Calculated properties

DFT-r2SCAN predicts that a neutral Mg-site vacancy in MgTlAs (#129) (Mg-rich) has a formation energy of 2.14 eV. SevenNet-0 (machine-learned potential) gives the (11-20) surface of FeNi6 (#148) (9.8 Å film) a surface formation energy of 2.14 J/m^2. DFT-r2SCAN gives Ca2PdF6 (#136) a Pd 4d electron count per atom (filled states) of 8.3, a centre of gravity of the occupied Pd 4d states with respect to the top of the valence band of -1.37 eV, a F 2p electron count per atom (filled states) of 5.8 and a centre of gravity of the occupied F 2p states with respect to the top of the valence band of -3.26 eV. DFT-r2SCAN predicts that BaAuGe (P63/mmc) has a Weiss temperature of 15 K. DFT-r2SCAN gives SrAg2Al10 (#69) an elastic constant C44 of 39.8 GPa, an elastic constant C55 of 26.8 GPa and an elastic constant C66 of 43.6 GPa. r²SCAN+rVV10 gives CsCuMgTe2 (I-4m2) a modulus of elasticity in shear of 16 GPa and an elastic modulus of 40 GPa. DFT-r2SCAN gives LuInO3 (#185) a refractive index n⊥ for polarisation normal to c of 2.028 and a refractive index for polarisation parallel to the c-axis of 2.069. DFT-r2SCAN gives the (001) surface of TlPO3 (P-421c) a valence band maximum below the vacuum level of 6.15 eV. r²SCAN+U+rVV10 gives WBr3Cl (#2) a nearest-neighbour bond length d(W–Cl) of 2.44 Å and a nearest-neighbour bond length d(W–Br) of 2.47 Å. SevenNet-0 (machine-learned potential) predicts that L12 TiIr3 (Pm-3m) has a lowest zone-centre optic mode frequency (negative when imaginary) of 73.07 1/cm. DFT-PBEsol gives Rb2PdClF2Br (#38) a transverse elastic wave velocity in the polycrystal of 1.485 km/s and a ΘD (elastic) of 168.6 K. HSE06 with spin–orbit coupling gives the In0.25Ga0.75As0.0625P0.9375/AlxGa1−xAs (x = 0.75) interface on Al0.75Ga0.25As(110) a CBM of Al0.75Ga0.25As relative to In0.25Ga0.75As0.0625P0.9375 of 0.096 eV, a VBM of In0.25Ga0.75As0.0625P0.9375 relative to Al0.75Ga0.25As of 0.059 eV, a calculated bandgap of In0.25Ga0.75As0.0625P0.9375 of 1.821 eV and a calculated bandgap of Al0.75Ga0.25As of 1.975 eV. DFT-r2SCAN gives RbAu(IO3)4 (#5) (at 300 K) a frequency ω at which the normalized cumulative κL reaches 50% of 30 1/cm and a frequency ω at which the normalized cumulative κL reaches 90% of 158 1/cm. r²SCAN+U+rVV10 gives Fr2LiMoI6 (#225) a Mo 4d electron count per atom (filled states) of 4.8, a centre of gravity of the occupied Mo 4d states with respect to the top of the valence band of -2.79 eV, an I 5p electron count per atom (filled states) of 5.5 and a centre of gravity of the occupied I 5p states with respect to the top of the valence band of -1.47 eV. DFT-r2SCAN gives NbNiPd2 (#59) an elastic constant C11 of 354 GPa, an elastic constant C12 of 128 GPa, an elastic constant C13 of 169 GPa, an elastic constant C22 of 380 GPa, an elastic constant C23 of 141 GPa and an elastic constant C33 of 329 GPa. r²SCAN with HSE06 band edges predicts that O on the F site in AgSO3F (#4) (site 2a at 0.26 0.12 0.53) (remark: further charges may be stable) has a zero-phonon line energy E_ZPL for capture of an electron by the defect with charge 0 of 2.41 eV, a Franck–Condon shift for electron capture at charge 0 of 1.17 eV, a mean phonon energy Eph for capture of an electron by the 0 charge state of 67 meV, a classical activation energy for non-radiative electron capture by a centre of charge 0 of 0.33 eV, an emission peak energy for radiative electron capture in charge state 0 of 1.25 eV and a full width at half maximum of the emission band at 300 K for electron capture at charge 0 of 0.71 eV. r²SCAN+U gives Cr(PO4)F (#2) an elastic constant C44 of 64.0 GPa, an elastic constant C55 of 51.9 GPa, an elastic constant C66 of 12.3 GPa, an elastic constant C14 of 3.4 GPa, an elastic constant C15 of -9.2 GPa and an elastic constant C16 of 4.6 GPa. r²SCAN+rVV10 shifted to the HSE06 gap gives C8H7N3O2 (#2) a long-wavelength refractive index of 1.81, an electronic part of the relative permittivity (εel) of 3.26, an index of refraction n for 589 nm light of 1.88, a double refraction at long wavelengths of 0.580, a birefringence at 589 nm of 0.696 and a νd of 14. r²SCAN+U gives La4Mn3TiO12 (#2) an elastic constant C45 of 0.7 GPa, an elastic constant C46 of -1.0 GPa and an elastic constant C56 of 3.4 GPa. HSE06 with spin–orbit coupling gives hole transport in orthorhombic BaNi2P4 a peak relaxation-time-normalized power factor at 300 K of 1.1 ×10¹⁰ W/(m K² s), a peak relaxation-time-normalized power factor at 600 K of 4.2 ×10¹⁰ W/(m K² s) and a peak relaxation-time-normalized power factor at 900 K of 8.9 ×10¹⁰ W/(m K² s). rev-vdW-DF2 gives an ultrathin sheet of Po2Bi2S (#166) (1 layer) a valence band maximum below the vacuum level of 5.11 eV. r²SCAN+U predicts that K2MnNb6Cl18 (#148) has a linear pressure coefficient of Eg of 1.9 meV/GPa, a calculated change in band gap per unit volumetric strain of -0.05 eV, a calculated volume deformation potential of the minimum direct band gap of -0.04 eV, a logarithmic derivative of the magnetic moment with respect to volume of 0.00 and a hydrostatic bulk modulus of 28.9 GPa. r²SCAN+U predicts that NiP3O9 (#57) has a VB1–VB2 splitting in the spin channel of the VBM of 0.00 eV. r²SCAN+U gives Ni2Cr2Ge2O9 (#165) a V/N of 9.7 Å³/atom. DFT-HSE06 gives GaPSe4 (#14) a calculated E_gap of 2.18 eV. DFT-r2SCAN predicts that Sr3Ag3Zn2 (#63) has an imaginary part of the interband dielectric function at 0.5 eV of 90, an imaginary part of the interband dielectric function at 0.75 eV of 51, an imaginary part of the interband dielectric function at 1 eV of 39, an imaginary part of the interband dielectric function at 1.25 eV of 24, an imaginary part of the interband dielectric function at 1.5 eV of 17 and an imaginary part of the interband dielectric function at 2 eV of 12. r²SCAN with HSE06 band edges predicts that Ga on the Ca site in Ca2BiGaO6 (#14) (in equilibrium with the phases into which the crystal would decompose) (remark: further charges may be stable) has an energy of defect formation with the Fermi level at the gap centre of 1.04 eV. r²SCAN+rVV10 gives PtAsS4 (C2/m) (at 600 K) a median mean free path (MFP) of heat-conducting phonons of 13 nm, a median heat-carrier speed of 2.8 km/s and a median heat-carrier lifetime of 4.3 ps. DFT-r2SCAN gives Y6Zn5Sn (Cmmm) an imaginary part of the interband dielectric function at 0.5 eV of 31, an imaginary part of the interband dielectric function at 0.75 eV of 11, an imaginary part of the interband dielectric function at 1 eV of 12, an imaginary part of the interband dielectric function at 1.25 eV of 23, an imaginary part of the interband dielectric function at 1.5 eV of 27 and an imaginary part of the interband dielectric function at 2 eV of 22. r²SCAN with spin–orbit coupling predicts that AcFeO3 (#74) has a MAE density of 0.091 MJ/m³ and an E_MAE of 0.036 meV per magnetic atom. r²SCAN, against HSE06's band edges gives an Al interstitial defect in ZrSnO4 (#65) a distance of the deepest charge transition level from the closer band edge of 0.17 eV. r²SCAN+rVV10 with HSE06 band edges predicts that the AlGaN2(110) [Pmc21] [wurtzite (10-10)]/C(100) [Fd-3m] heterojunction has a VBM of AlGaN2 relative to C of -1.55 eV and a CBM of AlGaN2 relative to C of -2.46 eV.